Formula & Space group & Functional & Remark & Magnetic moment [μB/formula unit] \\
\hline
Hg3PaSe2Br6 & C2/m & r2SCAN+rVV10 & - & 0.00 \\
Mn5Ir4 & I4/mmm & vdW-DF-cx & not the ground state; doubtful & 7.24 \\
Zr3SnO8 & P2 & DFT-r2SCAN & - & 0.00 \\
LuPtSn & F-43m & DFT-r2SCAN & - & 0.00 \\